* tetragonal PbGe$_9$ (I-4m2, tetragonal), biaxial ε$_∥$ = +0.5%, (100) plane: GGA-PBEsol electronic density of states near the Fermi level (within about 0.2 eV) 0.095 states/eV per atom, elastic strain energy 0.312 meV per atom, mean in-plane stress σ$_∥$ (positive = tensile) 0.526 GPa
* Au2NiGa (P4/mmm), on the lattice of Ir2NiGa: PBEsol+SOC electronic density of states near the Fermi level (within about 0.2 eV) 0.365 states/eV per atom, highest spin magnetic moment among all atomic sites 0.000 Bohr magnetons
* tetragonal Zr$_5$RuAl$_4$ (P4/mmm, tetragonal): AM05 electronic density of states near the Fermi level (within about 0.2 eV) 0.742 states/eV per atom
* Ti4Ga3Hg (I4/mmm): r²SCAN electronic density of states near the Fermi level (within about 0.2 eV) 0.679 states/eV per atom
* tetragonal Hf$_4$CN (I-4m2, tetragonal): HSE electronic density of states near the Fermi level (within about 0.2 eV) 0.297 states/eV per atom
* trigonal Ca$_2$Ni$_3$CuGaSi (P3m1, trigonal): SOGGA electronic density of states near the Fermi level (within about 0.2 eV) 0.515 states/eV per atom
* AgZn2Ga (R3m): HSE electronic density of states near the Fermi level (within about 0.2 eV) 0.267 states/eV per atom, Fermi velocity averaged over the Fermi surface 10.30 10⁵ m/s
* tetragonal Co$_4$Ga$_3$Ge (P4/mmm, tetragonal), +0.5% axial strain in the [110] direction: HSE electronic density of states near the Fermi level (within about 0.2 eV) 0.319 states/eV per atom, near-E$_F$ spin polarization -17.11 %, highest spin magnetic moment among all atomic sites 1.080 Bohr magnetons
* trigonal Zr$_3$VIn$_2$C$_2$ (P3m1, trigonal): r²SCAN electronic density of states near the Fermi level (within about 0.2 eV) 0.385 states/eV per atom
* tetragonal Cs$_2$Sc$_2$Bi$_2$S (I4/mmm, tetragonal): SOGGA electronic density of states near the Fermi level (within about 0.2 eV) 0.309 states/eV per atom
* orthorhombic Hf$_2$NbN$_3$ (Immm, orthorhombic): r²SCAN+SOC electronic density of states near the Fermi level (within about 0.2 eV) 0.290 states/eV per atom
* Y3ScAu4 (P4/mmm): GGA-PBEsol electronic density of states near the Fermi level (within about 0.2 eV) 0.665 states/eV per atom, shear modulus (VRH average) 38.09 GPa, isotropic Young's modulus in the Voigt–Reuss–Hill (VRH) scheme 101.5 GPa, single-crystal elastic constant C11 147.6 GPa, single-crystal elastic constant C12 72.94 GPa, single-crystal elastic constant C13 79.71 GPa
* trigonal Pt$_2$In$_3$ (P-3m1, trigonal), -3% axial strain in the [0001] direction: r²SCAN electronic density of states near the Fermi level (within about 0.2 eV) 0.217 states/eV per atom, stress along the uniaxial loading direction (positive for tension) -4.858 GPa
* HgSnBi (I4mm), on the lattice of InSnBi: GGA-PBEsol electronic density of states near the Fermi level (within about 0.2 eV) 0.523 states/eV per atom, Fermi velocity averaged over the Fermi surface 10.00 10⁵ m/s
* tetragonal Mo$_2$IrSi$_3$ (P4/mmm, tetragonal), biaxial ε$_∥$ = +2%, (110) plane: r²SCAN electronic density of states near the Fermi level (within about 0.2 eV) 0.618 states/eV per atom, elastic strain energy 10.26 meV per atom, mean in-plane stress σ$_∥$ (positive = tensile) 5.580 GPa
* tetragonal Au$_2$Ag$_2$SnBi (I4mm, tetragonal): GGA-PBEsol electronic density of states near the Fermi level (within about 0.2 eV) 0.326 states/eV per atom, shear modulus (VRH average) 26.29 GPa, isotropic Young's modulus in the Voigt–Reuss–Hill (VRH) scheme 72.42 GPa, single-crystal elastic constant C11 119.7 GPa, single-crystal elastic constant C12 86.54 GPa, single-crystal elastic constant C13 86.42 GPa